Calculated properties

VPd3 (Pm-3m) | DFT-HSE06 (remark: other calculations of this phase find no net moment) | magnetic moment per formula unit: 2.27 μB
RaAg2Au4 (C2/c) | DFT-r2SCAN | magnetic moment per formula unit: 0.00 μB
Rb$_2$(O$_2$)Br$_2$ (P-3m1, No. 164) | r²SCAN+rVV10 | magnetic moment per formula unit: 1.00 μB
InBi$_3$ (P-3m1, No. 164) | r²SCAN+rVV10 | magnetic moment per formula unit: 0.00 μB
high-temperature hexagonal cesium trichlorocuprate(II) (P6$_3$/mmc, No. 194) | DFT-r2SCAN | magnetic moment per formula unit: 1.0 μB
TiNbO$_3$(PO$_4$) (Pc, No. 7) | DFT-r2SCAN | magnetic moment per formula unit: 0.00 μB
Ba$_4$SbI$_5$ (Immm, No. 71) | r²SCAN+rVV10 | magnetic moment per formula unit: 0.00 μB
ZrNbN$_2$ (P4/mmm, No. 123) | r²SCAN+rVV10 | magnetic moment per formula unit: 0.00 μB